Simulation summary

ScTlPo$_2$ [R$\bar{3}$m, No. 166] / r2SCAN+rVV10 / D(E$_F$): 0.016 per eV per atom
NTe2O7 [Pnma] / r2SCAN+rVV10 / D(E$_F$): 0.21 per eV per atom
NbCoRhCu [F$\bar{4}$3m, No. 216] / r²SCAN / D(E$_F$): 0.35 per eV per atom
WPt$_6$Cu [P4/mmm, No. 123] / r²SCAN / D(E$_F$): 0.54 per eV per atom
Ti$_2$CuZn$_3$ [Pmm2, No. 25] / r²SCAN / D(E$_F$): 0.43 per eV per atom
Nb$_4$Al$_2$CN [P$\bar{3}$m1, No. 164] / r²SCAN / D(E$_F$): 0.29 per eV per atom
BaCaAu$_4$In$_2$ [R$\bar{3}$m, No. 166] / r²SCAN / D(E$_F$): 0.49 per eV per atom
Ca$_2$Ni$_3$CuSi$_4$ [P$\bar{4}$m2, No. 115] / r²SCAN / D(E$_F$): 0.46 per eV per atom
Ti$_5$PdZn$_2$ [I4/mmm, No. 139] / r²SCAN / D(E$_F$): 0.91 per eV per atom
Nb$_4$MnRu$_5$ [C2/m, No. 12] / r²SCAN / D(E$_F$): 0.69 per eV per atom
Sc$_3$Zr$_3$NiTe$_2$ [P$\bar{6}$2m, No. 189] / r²SCAN / D(E$_F$): 0.80 per eV per atom
BaSrAu$_2$ [P4/mmm, No. 123] / r²SCAN / D(E$_F$): 0.67 per eV per atom
SrPdIn [Pbcm] / r²SCAN / D(E$_F$): 0.44 per eV per atom
CaLaAgIn [F$\bar{4}$3m, No. 216] / r²SCAN / D(E$_F$): 0.68 per eV per atom
VCr4Ga [C2/m] / r²SCAN / D(E$_F$): 0.43 per eV per atom
Ba$_3$CrN$_3$ [P6$_3$/m, No. 176] / r²SCAN / D(E$_F$): 0.12 per eV per atom
Y$_2$Co$_{15}$Ni$_2$ [R$\bar{3}$m, No. 166] / r²SCAN / D(E$_F$): 0.85 per eV per atom
ScCo$_6$Ga$_6$ [Immm, No. 71] / r²SCAN / D(E$_F$): 0.50 per eV per atom
HgVCl$_3$ [P$\bar{1}$, No. 2] / r2SCAN+U+rVV10 / D(E$_F$): 0.40 per eV per atom
Ba$_2$Ag$_3$In$_2$ [Cmcm, No. 63] / r²SCAN / D(E$_F$): 0.49 per eV per atom
Sc$_4$Ru$_2$PdCu [R$\bar{3}$m, No. 166] / r²SCAN / D(E$_F$): 0.44 per eV per atom
Cu$_5$Au$_3$Zn$_3$ [Cm, No. 8] / r²SCAN / D(E$_F$): 0.27 per eV per atom
Hf$_6$CuBi$_2$ [P$\bar{6}$2m, No. 189] / r²SCAN / D(E$_F$): 0.63 per eV per atom
Ca$_2$MgPd$_3$Sn$_4$ [P$\bar{4}$m2, No. 115] / r²SCAN / D(E$_F$): 0.45 per eV per atom
BaIn$_2$Ge$_2$ [I4/mmm, No. 139] / r²SCAN / D(E$_F$): 0.32 per eV per atom
MgMnPt$_6$ [P4/mmm, No. 123] / r²SCAN / D(E$_F$): 0.76 per eV per atom
Y$_4$Mg$_3$Au [P4/mmm, No. 123] / r²SCAN / D(E$_F$): 0.73 per eV per atom
Th$_2$PuS$_3$ [C2/m, No. 12] / r²SCAN / D(E$_F$): 0.67 per eV per atom
HgGeSe [P21/m] / r2SCAN+rVV10 / D(E$_F$): 0.092 per eV per atom
Ti3PdAu [I4mm] / r²SCAN / D(E$_F$): 0.57 per eV per atom
NaAg$_2$ZnF$_6$ [P2$_1$/c, No. 14] / r²SCAN / D(E$_F$): 0.17 per eV per atom
CaPtGaAl$_2$ [I4mm, No. 107] / r²SCAN / D(E$_F$): 0.37 per eV per atom